First-principles data

NbTiCN (R3m)
functional: AM05
conventional cell volume (hexagonal axes, Z = 3): 123.4 Å³

ZnTe
functional: HSE06
conventional cell volume: 232.6 Å³
number of atoms in the cell: 8

wurtzite AlAs
functional: PBEsol
remark: doubtful
conventional cell volume (Z = 2): 91.69 Å³
volume per atom: 22.92 Å³

CsBiHgTe3 (Cmcm)
functional: r²SCAN+rVV10
conventional cell volume: 894.0 Å³
number of atoms in the cell: 24